We ran r²SCAN+U on LiFe5O8 in No. 212 and found that its electron effective mass m_n* (density of states) is 1.6 mₑ, its electron effective density of states (Nc) at 300 K is 4.9e+19 per cm³, its ΔE to next CB (same spin) is 0.04 eV, its spin splitting between the conduction band edges is 0.52 eV, its hole effective mass is 2.3 mₑ and its m_dh* is 2.7 mₑ. When orthorhombic HgO (021) (terminated by O over 2 Hg) is calculated with r²SCAN+rVV10, the tensile surface stress τ averaged over in-plane directions is 0.2 N/m. We ran r²SCAN+rVV10 on RbNdS2 in No. 166 (at 300 kelvin) and found that its phononic part of the thermal conductivity for heat flow along the crystallographic a axis is 4.4 W m⁻¹ K⁻¹, its lattice thermal conductivity along [010] is 4.4 W m⁻¹ K⁻¹ and its c-axis phonon thermal conductivity k_ph is 2.6 W m⁻¹ K⁻¹. We ran r²SCAN on NiCu3Zn4 in No. 123 and found that its perceptual lightness L* is 83, its CIE a* is 11, its b* coordinate in CIELAB colour space is 11 and its chroma C* is 16.